DFT results

With GGA-PBEsol, we obtain for Ga4Al2N3AsP2 (space group R3) a unit cell volume (hexagonal axes, Z = 3) of 559.8 Å³. Calculations on C12H24N2O2 (space group P2_1/c) with r2SCAN+rVV10 yield a unit cell volume of 586.4 Å³ and a number of atoms in the cell of 80. Calculations on NiSiP2 (space group P-1) with GGA-PBE yield a unit cell volume of 243.0 Å³ and a number of atoms in the cell of 16. With GGA-PBE, we obtain for ThAsS (space group P4/nmm) a unit cell volume of 135.2 Å³ and a number of atoms in the cell of 6. With AM05, we obtain for Ag2Au (space group I4/mmm) a unit cell volume (Z = 2) of 100.2 Å³. Calculations on PTO (PbTiO3) (space group Amm2) with r²SCAN yield a unit cell volume (Z = 2) of 125.8 Å³ and a volume per atom of 12.58 Å³. With revPBE, we obtain for fluorite-type magnesium fluoride a unit cell volume (Z = 4) of 128.8 Å³ and a volume per atom of 10.74 Å³. With r²SCAN, we obtain for ScAl2Si2 (space group P-3m1) a unit cell volume of 92.30 Å³, a number of formula units Z of 1 and a volume per atom of 18.46 Å³. Calculations on Zr5GaGe2 (space group I4/mcm) with GGA-PBEsol yield a unit cell volume of 612.1 Å³, a number of formula units Z of 4 and a volume per atom of 19.13 Å³. With r²SCAN, we obtain for CsGdF4 (space group Cmcm) a unit cell volume of 556.3 Å³ and a number of atoms in the cell of 24. With LDA, we obtain for diamond-cubic Ge (space group Fd-3m) a unit cell volume of 177.4 Å³ and a number of atoms in the cell of 8. With r²SCAN, we obtain for Mg7Al (space group Fm-3m) a unit cell volume (32 atoms) of 694.4 Å³. Calculations on YNi2Si2 (space group I4/mmm) with PET-OMat-S (machine-learned potential) yield a unit cell volume of 149.4 Å³ and a number of formula units Z of 2. Calculations on dicobalt nitride (Co2N) (space group P-31m) with GGA-PBEsol yield a unit cell volume (Z = 3) of 78.51 Å³. Calculations on W2Si (space group I4/mcm) with r²SCAN yield a unit cell volume (12 atoms) of 172.9 Å³. Calculations on LaY4Au (space group P4/mmm) with HSEsol+SOC yield a unit cell volume (Z = 1) of 177.8 Å³.